DFT results

At the PBEsol+DMFT level, Ti6IrCo (space group I4/mmm) (+4.5% [110]/[001] shear strain) shows a Sommerfeld parameter γ of 36.168 mJ/(mol K²).